Computed values

Calculations on monoclinic Br2H4O2Zn [#12] with DFT (PBEsol) yield a lowest zone-centre optic mode frequency (negative when imaginary) of -71.46 cm^-1, an average electronic part of the relative permittivity of 3.315 and a long-wavelength refractive index n∞ averaged over polarisation directions of 1.821. With r²SCAN+rVV10 with HSE06 band edges, we obtain for Pm-3m BaZrO3(100) on P-3m1 TiS2(0001) a VBM of BaZrO3 relative to TiS2 of -0.74 eV and a CBM of BaZrO3 relative to TiS2 of 3.33 eV. With r²SCAN+rVV10 and r²SCAN, we obtain for orthorhombic ordered Mg0.5Zn0.5Te [#31] a Fröhlich polaron constant α of conduction electrons of 0.393, a stabilisation energy of the electron polaron of 12 meV, an electron polaron effective mass of 0.17 m_e, an αh of 0.791, a binding energy E_pol of a hole polaron of 24 meV and an average LO phonon energy of 30 meV. Calculations on rhombohedral AuBrRb2 [#160] with mTASK (remark: doubtful) yield a hole effective mass (harmonic mean over directions) of 5.695 m_e. With r²SCAN+rVV10, we obtain for CsRbGeOSeS [C2/m] an E_f of -1.40 eV atom⁻¹. With DFT (r2SCAN), we obtain for rhombohedral Ca2PdZn16 [#160] a mean Bader atomic volume of calcium of 13.9 Å³, a mean Bader atomic volume of palladium of 19.2 Å³ and a mean Bader atomic volume of zinc of 15.8 Å³. With DFT (r2SCAN), we obtain for monoclinic ordered Si0.5Sn0.5O2 [#14] a ρ of 5.960 g/cm^3, an average nearest-neighbor distance of 1.818 Å, a unit cell dimension a of 5.269 Å, a b-axis length of 4.537 Å, a unit cell dimension c of 5.284 Å and a ∠(a, c) of the conventional cell of 111.6 deg. Calculations on rhombohedral CV2Zn2 [#166] with DFT (r2SCAN) yield a ρ(300 K) of 57.2 μΩ·cm. With DFT (r2SCAN), we obtain for the (11-21) face of hexagonal Ag3Al2La [#191] (terminated by half a layer of Ag over LaAg2Al2) a scalar surface stress ½ Tr f (positive if tensile) of 1.5 N/m. With r²SCAN+rVV10 with HSE06 band edges, we obtain for a Bi2Te2Se (0001) [R-3m]/BaMoO4 (101) [I41/a] junction a VBM of Bi2Te2Se relative to BaMoO4 of 1.80 eV and a CBM of Bi2Te2Se relative to BaMoO4 of -3.43 eV. With SevenNet-l3i5 (machine-learned potential), we obtain for monoclinic GeIrPdSiTi2 [#4] (m/n superlattice, m = 2, n = 2) an E_f of -0.84 eV atom⁻¹. Calculations on the N vacancy adjacent to a Si substitutional on Al (V_N–Si_Al) in wurtzite aluminium nitride [#186] with DFT (r2SCAN) yield a (+2/+1) level relative to the valence band maximum of 2.52 eV, a (+1/0) level relative to the valence band maximum of 3.23 eV, a (0/-1) level relative to the valence band maximum of 4.10 eV and a (-1/-3) level relative to the valence band maximum of 4.56 eV. With hybrid DFT (HSE06), we obtain for a C substitutional on Si adjacent to a C substitutional on Si (C_Si–C_Si) in α-quartz silicon(IV) oxide [#154] (remark: the host may rearrange around C_Si–C_Si(-1)) a pair binding energy for (C_Si-C_Si)′ formed from C_Si^{×} + C_Si^{×} + e⁻ (isolated defects minus complex) of 1.18 eV. Calculations on hexagonal CF2O3RaZn [#176] with DFT (r2SCAN) yield a nearest-neighbour bond length d(C–O) of 1.28 Å, a nearest-neighbour bond length d(Zn–F) of 2.01 Å and a nearest-neighbour bond length d(Ra–F) of 2.88 Å. With hybrid DFT (HSE06), we obtain for monoclinic ordered Rb1.5Li0.5PuSe3 [#12] a calculated Eg of 1.23 eV. With r²SCAN+rVV10, we obtain for rhombohedral Cl6GdNa3 [#146] a mean Bader atomic volume of sodium of 9.2 Å³, a mean Bader atomic volume of gadolinium of 16.2 Å³ and a mean Bader atomic volume of chlorine of 35.0 Å³. With DFT (r2SCAN), we obtain for cubic MnV3 [#223] a mean Bader atomic volume of vanadium of 12.0 Å³ and a mean Bader atomic volume of manganese of 16.1 Å³. Calculations on cubic Ni6SnY12 [#204] with DFT (r2SCAN) yield a calculated electronic band gap Eg with SOC included of 0.00 eV. Calculations on monoclinic AgLaTe2 [#10] with r²SCAN + SOC yield a VB split-off energy of 0.66 eV, a valence-band spin splitting Δv of 0.00 meV, a spin-splitting coefficient αVB of 0.00 eV Å, a CB spin splitting of 0.00 meV and a linear spin-splitting coefficient of the conduction band of 0.00 eV Å. With DFT (r2SCAN), we obtain for rhombohedral La3MgPd8 [#160] a calculated Eg of 0.00 eV. With DFT (r2SCAN), we obtain for monoclinic Ag3In2Sc4 [#12] a Vzz(In) of -8.16 ×10²¹ V/m², an asymmetry parameter of the electric field gradient at In of 0.71, a magnitude of CQ(In) of 152 MHz and an In NQR frequency ν_NQR (highest line) of 24.3 MHz. Calculations on cubic Ni2PdSn [#225] with hybrid DFT (HSE06) yield a calculated Eg of 0.00 eV. Calculations on monoclinic C5Ca4CoNi2 [#12] with DFT (r2SCAN) yield a bandgap pressure coefficient αP of 21.7 meV/GPa, a calculated V(dE_g/dV) of -1.77 eV, a volume scaling exponent of the magnetic moment of 1.52 and a K of 81.7 GPa. With DFT (r2SCAN), we obtain for zinc-blende GaAs [F-43m] (+3.6% uniaxial strain along [111]) a calculated Eg of 0.60 eV. As measured, unstrained GaAs (ZnS type, F-43m) has a band gap of 1.35 eV (298 K).